First-principles data

compound, symmetry, case, functional, remark, result
Ag3Mg13, "P-6m2, hexagonal", -, DFT (r2SCAN), -, density of states at the Fermi energy 0.29 per eV per atom
UNiKTe3, "Cmcm, orthorhombic", -, r²SCAN+rVV10, -, potassium 3p occupation number per atom 6.0; EF-referenced center of mass of the occupied K 3p partial DOS -14.40 eV; nickel 3d occupation number per atom 8.8; EF-referenced center of mass of the occupied Ni 3d partial DOS -1.61 eV; uranium 6d occupation number per atom 2.6; uranium 5f occupation number per atom 3.0
TbLaTl2Se4, "P2/m, monoclinic", -, r²SCAN+rVV10 shifted to the HSE06 gap, -, b-axis refractive index at 589 nm 2.95; refractive index na at 589 nm 2.95; index of refraction at 589 nm for light polarized perpendicular to the ab-plane 3.01
Li2RaMnV2O8, P-3, -, r²SCAN+U, -, absolute local spin moment on Mn including SOC 4.24 Bohr magnetons
Ga2BaSb2, "R-3m, rhombohedral", -, r²SCAN+rVV10, -, "L* 73; CIELAB a* (+ red, − green) 1; b* -1; chroma (C*ab) 1"
FePSe, "P2_1/c, monoclinic", "(001) surface plane, 7.9-Å-thick slab", TM, doubtful: it includes the strain energy of another functional's geometry, E_surf 1.0 J m⁻²
(NH4)4(H6TeO6)2(P4O12)·2H2O, "P-1, triclinic", -, r²SCAN+rVV10, -, formation energy relative to the convex hull 40 meV atom⁻¹; E_coh 3.96 eV atom⁻¹; ρ_calc 2.29 g/cc; SOC-corrected formation energy -1.210 eV atom⁻¹
Y3Al5O12, -, "Co migration by the interstitial mechanism, garnet, charge 0, unpaired electrons: 1", hybrid DFT (HSE06), this method missed its lab check, three-dimensional diffusion barrier 0.37 eV
NiPtCu2, C2/m, -, DFT (r2SCAN), -, bulk resistivity times mean free path along the axis where the product is largest 13.0 ×10⁻¹⁶ Ω m²
R-3c AlF3(0001) on R-3 CaSnO3(0001), -, -, r²SCAN+rVV10 with HSE06 band edges, -, valence band offset of AlF3 with respect to CaSnO3 -8.56 eV; conduction band offset of AlF3 with respect to CaSnO3 -2.62 eV
WAc2LiO6, "P2_1/c, monoclinic", -, r²SCAN+U, -, average atomic basin volume of lithium from Bader analysis 3.0 Å3; average atomic basin volume of actinium from Bader analysis 20.4 Å3; average atomic basin volume of tungsten from Bader analysis 9.2 Å3; average atomic basin volume of oxygen from Bader analysis 13.2 Å3
Li8N2Se, "I4_1md, tetragonal", valence-band holes, HSE06 + SOC, -, Seebeck coefficient α for a doping density of 1e+18/cm³ at 900 K 854 uV/K; Seebeck coefficient α for a doping density of 1e+19/cm³ at 900 K 656 uV/K; Seebeck coefficient α for a doping density of 1e+20/cm³ at 900 K 457 uV/K; Seebeck coefficient α for a doping density of 1e+21/cm³ at 900 K 258 uV/K